r2SCAN run on Na2MgZrS4 (P2/m) finished: formation energy = -1.71 eV/atom